DFT results

When InSi23 (Pm-3n, cubic) is calculated with r2SCAN (remark: metallic, and in good metals electrons carry most of the heat), the B/G ratio is 1.58, the compressional wave velocity is 8.01 km/s, the S-wave velocity V_S is 4.69 km/s, the mean sound speed is 5.20 km/s, the T_Debye is 551 K and the minimal lattice thermal conductivity (k_min) is 1.2 W/m-K.

We ran HSE06+D3(BJ) on HfCl3Br (Pmn21, orthorhombic) and found that its volume per atom is 32.4 Å3/atom.

When Y2C3Te (C2/m) (no spin) is calculated with r2SCAN+rVV10, the calculated band gap is 1.24 eV.

We ran PBEsol on Nb7Cu (P4/mmm, tetragonal) (constrained to the Nb7Au lattice) and found that its lowest optical phonon frequency at Γ (imaginary shown as negative) is 85.66 cm^-1.

When Ga(SO4)F (P-1, triclinic) (calculated at 300 K) is calculated with r2SCAN, the median mean free path Λ of thermal energy carriers is 18 nm, the median group velocity of heat-carrying phonons is 3.2 km/s and the median relaxation time of heat-carrying phonons is 5.5 ps.

We ran r2SCAN with spin–orbit coupling on Cs2AgFeBr6 (Fm-3m) and found that its orbital magnetic moment of silver with spins along c is 0.003 μB and its orbital magnetic moment of silver with spins along the a axis is 0.001 μB.

We ran LDA on zinc-blende ZnSe (F-43m) and found that its m_e* is 0.08 mₑ. In the lab, it shows an electron mass of 0.16 m_e (298 K, density-of-states).

We ran r2SCAN on BaMg2CoH8 (P-3m1, trigonal) and found that its mean imaginary part of the interband dielectric function from 800 to 2500 nm is 5.8.